Calculated properties

[r²SCAN] Al4SnSr2Zn3 (P-4m2, No. 115): lightness (L*) = 81, a* = 2, colour coordinate b* = -3, CIELAB chroma = 4
[r2SCAN+rVV10] LaIn3Te4 (R-3m): lightness (L*) = 71, a* = -1, colour coordinate b* = -9, CIELAB chroma = 9
[r2SCAN+rVV10] Ca2P (Fm-3m): lightness (L*) = 51, a* = 4, colour coordinate b* = -2, CIELAB chroma = 4
[r²SCAN] Cu3La4O4S4 (I-42m, No. 121): lightness (L*) = 49, a* = 0.00, colour coordinate b* = -7, CIELAB chroma = 7
[r2SCAN+rVV10] CaLa3Se8Y3 (R-3m, No. 166): lightness (L*) = 39, a* = 7, colour coordinate b* = -3, CIELAB chroma = 7
[r²SCAN] Mg2Pt4AlSi3 (P-4m2): lightness (L*) = 78, a* = -2, colour coordinate b* = 3, CIELAB chroma = 4
[r²SCAN] Ni2TeTh2 (C2/m, No. 12): lightness (L*) = 71, a* = 0.00, colour coordinate b* = -3, CIELAB chroma = 3
[r²SCAN] MgPd2Al (P4/mmm): lightness (L*) = 82, a* = 3, colour coordinate b* = 29, CIELAB chroma = 29